| compound | symmetry | system | theory | remark | result |
|---|---|---|---|---|---|
| strontium hexafluorozirconate | Cmme | Zr on the Sr site, growth conditions most conducive to defect formation | r2SCAN with HSE06 band edges | further charges may be stable | formation energy in the +2 charge state with the Fermi level at the valence band maximum -11.45 eV; formation energy in the +1 charge state with the Fermi level at the valence band maximum -5.23 eV; formation energy in the 0 charge state with the Fermi level at the valence band maximum 1.81 eV |
| AgCuZnSnSe4 | I-4 | N on Se's site | r2SCAN+rVV10 with HSE06 band edges | - | acceptor level (0/1−) above E$_{v}$ 0.03 eV; acceptor level (0/1−) below E$_{c}$ 0.76 eV |
| Mg4STe3 | Amm2 | - | DFT (r2SCAN) | - | lowest optical phonon frequency at Γ (imaginary shown as negative) 42.72 cm-1 |
| α-strontium pyrovanadate(010) surface | P-1 | - | DFT (r2SCAN) | - | surface formation energy 0.44 J m-2 |
| TiS$_{2}$/1L-HfSe$_{2}$ junction | - | - | r2SCAN+rVV10 | - | unrelaxed work of adhesion 0.252 J m-2; vertical distance between the monolayer and the surface 3.31 Å; work function Φ of the contact 5.979 eV; change in vacuum level upon adsorption of the 2D material -0.166 eV |
| Y2Mg3Pd4 | P-3m1 | - | DFT (r2SCAN) | - | interband part of Im ε(ω) at a photon energy of 0.5 eV 83; interband part of Im ε(ω) at a photon energy of 0.75 eV 44; interband part of Im ε(ω) at a photon energy of 1 eV 19; interband part of Im ε(ω) at a photon energy of 1.25 eV 12; interband part of Im ε(ω) at a photon energy of 1.5 eV 7.0; interband part of Im ε(ω) at a photon energy of 2 eV 7.1 |
| CdBrCl | R3m | - | r2SCAN+rVV10 | - | basal-plane hole effective mass 2.0 m_0; c-axis hole effective mass 10 m_0 |
| Ag3CeCs2F12 | C2 | - | hybrid DFT (HSE06) | - | computed direct band gap 2.66 eV |